Calculated properties

Calculations on Ta<sub>2</sub>WAlC<sub>2</sub> (P6<sub>3</sub>/mmc, #194) with r2SCAN yield a total spin moment per formula unit of 0.00 μB.